| Formula | Symmetry | System | Functional | Result |
|---|---|---|---|---|
| Ba3CaPt2O9 | P-3m1 | - | DFT-r2SCAN | elastic tensor component C11 226 GPa; elastic tensor component C12 90.4 GPa; elastic tensor component C13 90.5 GPa; elastic tensor component C33 209 GPa; elastic tensor component C44 73.1 GPa; elastic tensor component C14 -6.0 GPa |
| BiCu2AsS4 | Pmn21 | - | r²SCAN+D4 | ΔH_f -0.29 eV atom⁻¹ |
| Ir4Zn2SnGe | P4/mmm | - | DFT-r2SCAN | bare intraband plasma frequency ħω_p 6.39 eV; smallest principal value of unscreened ħω_p 5.87 eV; lowest plasmon energy ħω_pl 20.00 eV; localized surface plasmon resonance quality factor −ε_1/ε_2 at 633 nm 0.02; solar absorptance α_s (opaque) 42 %; luminous transmittance of a 10 nm thick film 34 % |
| Cs4Y3UTe8 | R-3m | - | r²SCAN+rVV10 | electron band mass 0.48 mₑ |
| La2Zr2O7 | Fd-3m | (211) surface | HSE06, as a correction to r²SCAN+rVV10 | surface IP_HSE06 6.40 eV; E_vac − E_CBM (HSE06, most stable face) 0.80 eV |
| MnRuBe4 | F-43m | - | DFT-r2SCAN | L* value 80; redness (a*) -4; CIELAB b* 0.00; C* (CIELAB color) 4 |
| C8H6CdCl2N4 | Cmcm | electrons | r²SCAN + spin-orbit coupling | thermopower S with 1e+18 carriers/cm³ at 600 K -739 μV K⁻¹; thermopower S with 1e+19 carriers/cm³ at 600 K -541 μV K⁻¹; thermopower S with 1e+20 carriers/cm³ at 600 K -342 μV K⁻¹; thermopower S with 1e+21 carriers/cm³ at 600 K -136 μV K⁻¹ |
| WSe2(0001) [P6_3/mmc] on Al2O3(100) [C2/m] | - | - | r²SCAN+rVV10 | ideal work of separation 0.40 J m⁻²; minimum distance across the interface d_min 3.24 Å; interface dipole -0.11 eV |